Computed values

r2SCAN+rVV10 run on InHF in C2/m finished: unit cell volume (Z = 4) = 185.6 Å³
MACE-MPA-0 (machine-learned potential) run on BaCo3Cu2 in P6/mmm finished: unit cell volume (Z = 1) = 96.79 Å³
r²SCAN run on NbPbO3 in Pm-3m finished: unit cell volume = 66.85 Å³, number of atoms in the cell = 5
LDA run on Ba2Cu3O4Cl2 in I4/mmm finished: unit cell volume (Z = 2) = 398.3 Å³
r²SCAN run on wurtzite GaSb finished: unit cell volume = 114.7 Å³, number of atoms in the cell = 4
LDA+SOC run on MoWSe4 in P-6m2 finished: unit cell volume (6 atoms) = 116.8 Å³
HSE run on MnLi3O4 in Pmn21 finished: unit cell volume = 165.8 Å³, number of formula units Z = 2, volume per atom = 10.36 Å³
GGA-PBEsol run on AgYBaSe3 in Cmcm finished: unit cell volume = 621.9 Å³, number of atoms in the cell = 24, volume per atom = 25.91 Å³
GGA-PBE run on Ge7C in P-43m finished: unit cell volume (8 atoms) = 165.1 Å³, volume per atom = 20.64 Å³
GGA-PBEsol run on Mg6Te5Se in C2/m finished: unit cell volume (Z = 2) = 595.6 Å³
Vashishta (force field) run on orthorhombic tridymite (SiO2) in C2221 finished: unit cell volume (Z = 8) = 344.8 Å³
MACE-MPA-0 (machine-learned potential) run on Y2SiGeO7 in Cm finished: unit cell volume (22 atoms) = 307.5 Å³, volume per atom = 13.98 Å³
r2SCAN+rVV10 run on FeCaO2Br in C2/m finished: unit cell volume (Z = 4) = 337.8 Å³
HSE12s run on SnPbCdSe2Te in Imm2 finished: unit cell volume (Z = 2) = 340.0 Å³
PET-OMat-S (machine-learned potential) run on CaSmPd2As2 in P-3m1 finished: unit cell volume = 129.8 Å³, number of atoms in the cell = 6
BEEF-vdW run on LiGeAs in R-3m finished: unit cell volume (hexagonal axes, 18 atoms) = 361.2 Å³, volume per atom = 20.07 Å³
GGA-PBEsol run on Ru2NbGe in Fm-3m finished: unit cell volume = 230.7 Å³, number of atoms in the cell = 16, volume per atom = 14.42 Å³
rev-vdW-DF2 run on SnO in Fm-3m finished: unit cell volume = 131.9 Å³, number of formula units Z = 4, volume per atom = 16.48 Å³
PET-OMAD-S (machine-learned potential) run on Ta2Nb4Mo5W in I4/mmm finished: unit cell volume = 392.2 Å³, number of formula units Z = 2, volume per atom = 16.34 Å³
r²SCAN run on CoAg6Al in P4/mmm (remark: not the ground state) finished: unit cell volume = 131.3 Å³, number of atoms in the cell = 8, volume per atom = 16.41 Å³
r2SCAN+rVV10 run on As2OS2 in P4/nmm finished: unit cell volume = 166.8 Å³, number of formula units Z = 2
r2SCAN+SOC run on IrV7 in Im-3m finished: unit cell volume = 211.5 Å³, number of formula units Z = 2
GGA-PBE run on CeTa4B4C in Immm finished: unit cell volume (20 atoms) = 250.4 Å³
rSCAN run on face-centered cubic Pt finished: unit cell volume = 61.34 Å³, number of atoms in the cell = 4